Calculated properties

r2SCAN+rVV10 run on triclinic VAgP2Se6 in No. 1 finished: T_C = 35 K, mean-field estimate of the ordering temperature = 53 K, Curie–Weiss θ = 53 K, width of the magnon spectrum = 27 meV, spin-wave exchange stiffness D = 73 meV Å², exchange stiffness A = 0.25 pJ/m [experiment: VAgP2Se6 (C2): Curie temperature = 29 K (powder)]